First-principles data

Compound, Symmetry, Case, Method, Result, measured
intermetallic CoPd2, "Immm, No. 71", transition: Curie, "r2SCAN linear response, mean field", mean-field Curie temperature by linear response 1034 K, -
MnFe2O4, Imma, transition: Curie, r2SCAN+U linear response, mean-field Curie temperature by linear response 913 K; Curie-Weiss temperature by linear response -1028 K; magnon bandwidth by linear response 159 meV; spin-wave stiffness by linear response 523 meV Å², "MnFe2O4 (spinel, Fd-3m): Curie-Weiss temperature 580 K (polycrystal, magnetic susceptibility)"